[Stillinger-Weber (force field)] HgZn₃Te₄ in P3m1: volume of the conventional unit cell = 237.0 Å³, number of atoms in the cell = 8, volume per atom = 29.62 Å³
[TM] Nb₂WCN₂ in Pm: unit cell volume = 64.47 Å³, number of atoms in the cell = 6
[r²SCAN] SrLaNi₂N₂ in Pmn2₁: unit cell volume (Z = 2) = 204.8 Å³
[rev-vdW-DF2] Ru₂AlSi in Fm3̄m: cell volume (Z = 4) = 206.0 Å³, volume per atom = 12.87 Å³
[r2SCAN+rVV10] CaHgO₂ in R3̄m: conventional cell volume (hexagonal axes, Z = 3) = 203.4 Å³, volume per atom = 16.95 Å³
[GGA-PBEsol] CuAu-ordered InGaP₂ in P4̄m2: conventional cell volume = 90.35 Å³, number of atoms in the cell = 4
[r²SCAN] ThMn₂B₆ in Immm: cell volume V (18 atoms) = 169.6 Å³, volume per atom = 9.420 Å³
[HSE] CsTe₂O₆ in R3̄m: cell volume (hexagonal axes) = 847.8 Å³, number of atoms in the cell = 54
[r²SCAN] CrPd₃Cu in C2/c: unit cell volume (20 atoms) = 283.4 Å³
[PET-OMAD-S (machine-learned potential)] spinel Na₂MoO₄: unit-cell volume = 755.1 Å³, number of atoms in the cell = 56
[MACE-MPA-0 (machine-learned potential)] MgAu3In2 in P-3m1: cell volume V = 120.3 Å³, number of atoms in the cell = 6
[r²SCAN] Ta2O5 in C2221: volume of the unit cell (Z = 4) = 342.4 Å³